DFT results

r2SCAN predicts that cubic AuPd₂Tl (Fm3̄m, cubic) has a conventional cell volume of 277.9 Å³ and a number of formula units Z of 4. LDA gives monoclinic Li₈O₁₆Se₃W (P2, monoclinic) a conventional cell volume of 271.6 Å³ and a number of formula units Z of 1. r2SCAN gives cubic AuO₆Sr₂Y (Fm3̄m, cubic) a conventional cell volume (40 atoms) of 562.9 Å³. r2SCAN-L predicts that ScPd2Pb (Fm-3m) has a conventional cell volume (16 atoms) of 297.9 Å³. PBEsol predicts that monoclinic BaBi₂CaGa₂ (P2/m, monoclinic) has a conventional cell volume of 182.0 Å³ and a number of atoms in the cell of 6. r2SCAN gives triclinic AsNbO₄ (P1̄, triclinic) a conventional cell volume of 331.0 Å³, a number of formula units Z of 4 and a volume per atom of 13.79 Å³. LDA gives WMoS4 (P-6m2) a conventional cell volume (6 atoms) of 102.0 Å³. PBEsol predicts that Ag3Au3O4 (R-3m) has a conventional cell volume (hexagonal axes) of 480.1 Å³, a number of formula units Z of 3 and a volume per atom of 16.00 Å³. r2SCAN+D4 predicts that rhombohedral HfHgN₂ (R3̄m, rhombohedral) has a conventional cell volume (hexagonal axes, Z = 3) of 178.7 Å³. GFN1-xTB (tight binding) gives rhombohedral AsGa₄In₃P₆ (R3m, rhombohedral) a conventional cell volume (hexagonal axes, 42 atoms) of 1002 Å³ and a volume per atom of 23.86 Å³. r2SCAN+rVV10 predicts that orthorhombic PdPt₂Rb₂S₄ (Fmmm, orthorhombic) has a conventional cell volume (36 atoms) of 878.8 Å³ and a volume per atom of 24.41 Å³. r2SCAN+rVV10 gives Lu2SF4 (R-3m) a conventional cell volume (hexagonal axes) of 270.9 Å³ and a number of formula units Z of 3. r2SCAN predicts that tetragonal Si₂TaZr (P4/mmm, tetragonal) has a conventional cell volume of 72.51 Å³ and a number of atoms in the cell of 4. r2SCAN predicts that triclinic N₆ScTa₃ (P1, triclinic) has a conventional cell volume (Z = 2) of 262.2 Å³ and a volume per atom of 13.11 Å³. r2SCAN gives Ac3Os2O10 (C2/m) a conventional cell volume (Z = 2) of 421.5 Å³ and a volume per atom of 14.05 Å³. r2SCAN gives alpha-quartz SiO2 (P3121) a conventional cell volume of 113.7 Å³ and a number of formula units Z of 3. r2SCAN gives Ti2C (Pn-3m) a conventional cell volume (6 atoms) of 94.32 Å³. HSE06 predicts that SiSn (P-6m2) has a conventional cell volume of 108.0 Å³ and a number of formula units Z of 2. PET-OMat-S (machine-learned potential) predicts that Pd3NiSiGe3 (Pm) has a conventional cell volume (8 atoms) of 124.2 Å³. PET-OMat-S+D3(BJ) (machine-learned potential) predicts that orthorhombic Al₂As₃Ga₂Sb (Amm2, orthorhombic) has a conventional cell volume (16 atoms) of 389.6 Å³. PBEsol predicts that TaVS5 (Pm) has a conventional cell volume (7 atoms) of 140.0 Å³ and a volume per atom of 20.00 Å³. PBE predicts that SnGeO4 (Cmmm) has a conventional cell volume (12 atoms) of 137.8 Å³. LDA gives orthorhombic C₄Hf₃Ti (Pmmm, orthorhombic) a conventional cell volume (8 atoms) of 91.83 Å³. PBE predicts that CoNiGeSi (P21) has a conventional cell volume of 95.56 Å³ and a number of formula units Z of 2. GFN1-xTB (tight binding) predicts that rhombohedral AlB₅N₆ (R32, rhombohedral) has a conventional cell volume (hexagonal axes, Z = 3) of 368.8 Å³ and a volume per atom of 10.25 Å³. PBEsol predicts that monoclinic Cu₁₁Mn₃ (C2/m, monoclinic) has a conventional cell volume (28 atoms) of 329.3 Å³ and a volume per atom of 11.76 Å³. PBE gives wurtzite AsGa a conventional cell volume of 95.92 Å³ and a number of atoms in the cell of 4. LDA predicts that tetragonal Au₂CdGeSe₄ (I4̄2m, tetragonal) has a conventional cell volume (Z = 2) of 409.1 Å³. r2SCAN+rVV10 gives NaGaAs4 (Pnma) a conventional cell volume (Z = 4) of 557.0 Å³ and a volume per atom of 23.21 Å³. r2SCAN+rVV10 gives Cu2SnS3 (C222) a conventional cell volume (Z = 4) of 473.8 Å³. r2SCAN+rVV10 gives cubic LiS₄Zr₂ (Fd3̄m, cubic) a conventional cell volume (56 atoms) of 1176 Å³. PET-OMAD-S (machine-learned potential) predicts that AlCV₂ MAX phase (P6₃/mmc, hexagonal) has a conventional cell volume of 93.35 Å³, a number of formula units Z of 2 and a volume per atom of 11.67 Å³.